Simulation summary

Formula & Symmetry & Method & Bulk modulus [GPa] \\
\hline
Ba3 F16 Mg4 Sr1 & Cm, monoclinic & r2SCAN & 65 \\